Calculated properties

Q: What does r²SCAN+U give for MgNiO4Si (No. 62)?
A: The unit cell volume is 285.6 Å³, the number of formula units Z is 4 and the volume per atom is 10.20 Å³.